formula  symmetry  system  method  calculated band gap [eV]  experimental value
MoRu$_{12}$  Im$\bar{3}$, no. 204  -  LDA  0.00  -
Sc$_{2}$CoZn$_{3}$  R$\bar{3}$m, no. 166  -  r2SCAN  0.00  -
RbKFe4S6  Amm2  -  HSE06  2.50  -
Ca$_{3}$FeAlHf$_{2}$SiO$_{12}$  I$\bar{4}$2d, no. 122  -  HSE06  4.48  -
ordered Mg$_{0.2}$Cd$_{0.2}$Zn$_{0.6}$S  R3m, no. 160  -  HSE06  2.89  -
Ba$_{6}$NaCd$_{2}$In$_{3}$  Immm, no. 71  +2% isotropic strain within the (010) plane  HISS+SOC  0.00  -
monoclinic In₂ThBr₆  C2/c  -  HSE06  3.51  -
CaB$_{6}$  Pm$\bar{3}$m, no. 221  -  r²SCAN+D4  0.00  band gap = 1.0 eV
Sc$_{4}$PdCu$_{3}$  P4/mmm, no. 123  -  r2SCAN  0.00  -
Na3WO3N  Pmn21  -  HSE06  4.72  -
HfMoTiN$_{3}$  P$\bar{3}$m1, no. 164  -  HSEsol  0.00  -
VCoSi  F-43m  -  r2SCAN  0.81  -
tetragonal NaGdRe₄O₁₆·4H₂O  P4̄n2  -  HSE06  5.76  -
C$_{12}$H$_{12}$NaO$_{12}$Yb  C222$_{1}$, no. 20  -  HSE06  3.56  -
CuAl$_{4}$BSe$_{8}$  F$\bar{4}$3m, no. 216  -  HSE06  0.10  -
CrCoPt$_{2}$  P4/mmm, no. 123  +1.5% isotropic strain within the (001) plane  r²SCAN+SOC  0.00  -